We ran r2SCAN+rVV10 with HSE06 band edges on a N substitutional on As (N_As) in CaAs in P-62m, no. 189 (site 2e, (x, y, z) = (0, 0, 0.29), μ limit with the lowest defect E_form) and found that its formation energy at the VBM for charge state 0 is 2.28 eV, its formation energy at the VBM for charge state -1 is 2.83 eV and its formation energy at the VBM for charge state -2 is 3.45 eV.

When a Ge self-interstitial (Ge_i) in Sr2Ge3O8 in C2/m, no. 12 (Δμ at the growth limit of lowest defect ΔH_f) is calculated with r2SCAN with HSE06 band edges, the formation energy at the VBM for charge state +4 is -7.98 eV, the formation energy at the VBM for charge state +3 is -4.35 eV, the formation energy at the VBM for charge state 0 is 4.80 eV, the formation energy at the VBM for charge state -1 is 8.84 eV and the formation energy at the VBM for charge state -2 is 12.69 eV.

We ran r2SCAN with HSE06 band edges on a N substitutional on Sb (N_Sb) in RhZrSb in F-43m, no. 216 (Δμ at the growth limit of lowest defect ΔH_f) and found that its formation energy at the VBM for charge state +2 is 6.26 eV, its formation energy at the VBM for charge state +1 is 5.96 eV, its formation energy at the VBM for charge state 0 is 5.92 eV, its formation energy at the VBM for charge state -1 is 6.49 eV, its formation energy at the VBM for charge state -2 is 7.28 eV and its formation energy at the VBM for charge state -3 is 8.32 eV.

When a Zn substitutional on Cu (Zn_Cu) in Cu3AgO2 in R-3m, no. 166 (Δμ at the growth limit of lowest defect ΔH_f) is calculated with r2SCAN with HSE06 band edges (remark: further charges may be stable), the formation energy at the VBM for charge state +1 is 0.57 eV and the formation energy at the VBM for charge state 0 is 1.90 eV.

When a Te antisite on the S site (Te_S) in AlCuTeS in Cc, no. 9 (Δμ at the growth limit of lowest defect ΔH_f) is calculated with r2SCAN with HSE06 band edges, the formation energy at the VBM for charge state +1 is 0.44 eV, the formation energy at the VBM for charge state 0 is 0.14 eV, the formation energy at the VBM for charge state -1 is 2.82 eV and the formation energy at the VBM for charge state -2 is 5.00 eV.

We ran r2SCAN with HSE06 band edges on a Tm substitutional on Mg (Tm_Mg) in Ga2MgSiAs4 in I-42m, no. 121 (Δμ at the growth limit of lowest defect ΔH_f) and found that its formation energy at the VBM for charge state +1 is 1.19 eV and its formation energy at the VBM for charge state 0 is 2.73 eV.

When Ni on Zr's site in MgZrN2 in I41/amd (in the growth that favours it most) is calculated with r2SCAN with HSE06 band edges (remark: further charges may be stable), the formation energy at the VBM for charge state 0 is 3.48 eV, the formation energy at the VBM for charge state -1 is 4.30 eV and the formation energy at the VBM for charge state -2 is 5.23 eV.

We ran r2SCAN with HSE06 band edges on Li on Sr's site in SrNb2O6 in P21/c (in the growth that favours it most) and found that its formation energy at the VBM for charge state +3 is -1.11 eV and its formation energy at the VBM for charge state -1 is 3.46 eV.

We ran r2SCAN with HSE06 band edges on interstitial H in CuNbO3 in P21/c (in the growth that favours it most) and found that its formation energy at the VBM for charge state +1 is -0.14 eV, its formation energy at the VBM for charge state 0 is 1.67 eV and its formation energy at the VBM for charge state -1 is 4.12 eV.

When a F substitutional on O (F_O) in Au2CaO4 in I41/a, no. 88 (atomic chemical potentials pinned by the products of host decomposition) is calculated with r2SCAN with HSE06 band edges (remark: further charges may be stable), the formation energy at the VBM for charge state +1 is 0.30 eV, the formation energy at the VBM for charge state 0 is 2.35 eV and the formation energy at the VBM for charge state -1 is 5.02 eV.

When an O substitutional on Se (O_Se) in Mo2RuSe4 in P-1, no. 2 (most favourable growth environment for this defect, position 2i, (x, y, z) = (0.28, 0.79, 0.78)) is calculated with r2SCAN with HSE06 band edges, the formation energy at the VBM for charge state 0 is 1.06 eV.

When Ce on Cd's site in Mg2Cd2Te3Se in C2 (in the growth that favours it most) is calculated with r2SCAN+rVV10 with HSE06 band edges (remark: further charges may be stable), the formation energy at the VBM for charge state +2 is 0.34 eV, the formation energy at the VBM for charge state +1 is -0.02 eV and the formation energy at the VBM for charge state 0 is 2.16 eV.

When a La substitutional on Sr (La_Sr) in CuSrAs in P63/mmc, no. 194 (Δμ at the growth limit of lowest defect ΔH_f) is calculated with r2SCAN with HSE06 band edges, the formation energy at the VBM for charge state +1 is 0.53 eV.

We ran r2SCAN with HSE06 band edges on a La self-interstitial (La_i) in GaLa3O6 in Cmc21, no. 36 (Δμ at the growth limit of lowest defect ΔH_f) and found that its formation energy at the VBM for charge state +3 is -4.83 eV, its formation energy at the VBM for charge state +2 is -1.41 eV, its formation energy at the VBM for charge state +1 is 1.08 eV, its formation energy at the VBM for charge state 0 is 5.81 eV and its formation energy at the VBM for charge state -1 is 10.26 eV.

We ran r2SCAN+rVV10 with HSE06 band edges on a Se antisite on the Sb site (Se_Sb) in tetradymite-type Sb2Te2Se (Δμ at the growth limit of lowest defect ΔH_f) and found that its formation energy at the VBM for charge state +1 is 1.29 eV, its formation energy at the VBM for charge state 0 is 1.19 eV and its formation energy at the VBM for charge state -1 is 1.19 eV.

When an Al vacancy (V_Al) in Al2TeSe2 in I41md, no. 109 (Δμ at the growth limit of lowest defect ΔH_f) is calculated with r2SCAN+rVV10 with HSE06 band edges, the formation energy at the VBM for charge state -3 is 6.75 eV.

When a Te self-interstitial (Te_i) in ordered Mg0.25Cd0.75Te in P-43m, no. 215 (Δμ at the growth limit of lowest defect ΔH_f) is calculated with r2SCAN+rVV10 with HSE06 band edges, the formation energy at the VBM for charge state +3 is 1.98 eV, the formation energy at the VBM for charge state +2 is 1.22 eV, the formation energy at the VBM for charge state +1 is 1.50 eV, the formation energy at the VBM for charge state 0 is 1.83 eV, the formation energy at the VBM for charge state -1 is 4.09 eV and the formation energy at the VBM for charge state -2 is 6.79 eV.

When an Ag vacancy (V_Ag) in GaCd2AgSe4 in I-42m, no. 121 (Δμ at the growth limit of lowest defect ΔH_f) is calculated with r2SCAN+rVV10 with HSE06 band edges, the formation energy at the VBM for charge state +1 is 1.45 eV, the formation energy at the VBM for charge state 0 is 1.04 eV and the formation energy at the VBM for charge state -1 is 1.10 eV.

When an As antisite on the P site (As_P) in SnBeAsP in I212121, no. 24 (Δμ at the growth limit of lowest defect ΔH_f) is calculated with r2SCAN with HSE06 band edges, the formation energy at the VBM for charge state 0 is 0.01 eV.

We ran r2SCAN with HSE06 band edges on Ca vacancy in Ca2SiB2O7 in P-421m (in the growth that favours it most) and found that its formation energy at the VBM for charge state +2 is 2.21 eV, its formation energy at the VBM for charge state -1 is 5.21 eV and its formation energy at the VBM for charge state -2 is 8.09 eV.

We ran r2SCAN+rVV10 with HSE06 band edges on an I vacancy (V_I) in potassium hexaiodotellurate in P21/c, no. 14 (defect on 4e at 0.16, 0.0, 0.25, at the chemical potentials of the phases the host would decompose to) and found that its formation energy at the VBM for charge state +1 is -0.05 eV, its formation energy at the VBM for charge state 0 is 0.91 eV and its formation energy at the VBM for charge state -1 is 2.41 eV.

We ran r2SCAN with HSE06 band edges on a Mg vacancy (V_Mg) in MgTi2O10P2 in P21/c, no. 14 (Δμ at the growth limit of lowest defect ΔH_f) and found that its formation energy at the VBM for charge state +2 is 2.00 eV, its formation energy at the VBM for charge state +1 is 2.96 eV, its formation energy at the VBM for charge state -1 is 5.00 eV and its formation energy at the VBM for charge state -2 is 6.88 eV.

We ran r2SCAN with HSE06 band edges on P on Si's site in Ho2Si4CN6 in P21/c (site 4e at 0.5 0.52 0.25, in the growth that favours it most) (remark: further charges may be stable) and found that its formation energy at the VBM for charge state +1 is -1.29 eV and its formation energy at the VBM for charge state -1 is 6.81 eV.

When Tm on Mg's site in Mg2SnS4 in Pnma (site 4c at 0.23 0.25 0.5, in the growth that favours it most) is calculated with r2SCAN with HSE06 band edges (remark: further charges may be stable), the formation energy at the VBM for charge state +1 is -1.48 eV and the formation energy at the VBM for charge state -1 is 4.19 eV.